First-principles data

Task: estimate the r2SCAN result for AuVS2 (P63/mmc).
Answer: S quadrupolar coupling constant C_Q (absolute value) 8.39 MHz and highest nuclear quadrupole resonance frequency of sulfur 4.20 MHz